r2SCAN predicts that elpasolite-type N2H8NaAlF6 has a unit cell volume (Z = 4) of 585.4 Å³ and a volume per atom of 8.130 Å³.

LDA gives Zn3SSe2 in P3m1 a unit cell volume (6 atoms) of 124.5 Å³ and a volume per atom of 20.75 Å³.

N12 predicts that IrAg5 in Cmmm has a unit cell volume of 197.7 Å³, a number of formula units Z of 2 and a volume per atom of 16.48 Å³.

PET-OMat-S (machine-learned potential) predicts that SiC (silicon carbide) in P3m1 has a unit cell volume (Z = 6) of 130.5 Å³ and a volume per atom of 10.87 Å³.

PET-OMAD-S (machine-learned potential) gives Pb2Rh3Ba in P6/mmm a unit cell volume of 130.6 Å³ and a number of formula units Z of 1.

PET-OMAD-S (machine-learned potential) gives α-CsPbI3 in Pm-3m a unit cell volume (5 atoms) of 243.3 Å³.

r2SCAN gives AlGa3Zr3 in C2/m a unit cell volume (Z = 4) of 520.0 Å³.

PBEsol predicts that Sn3Ge2Si3 in P3m1 has a unit cell volume of 205.6 Å³, a number of atoms in the cell of 8 and a volume per atom of 25.70 Å³.